Calculated properties

According to r2SCAN meta-GGA, PbHF (space group F-43m) has a conventional cell volume (12 atoms) of 198.2 Å³.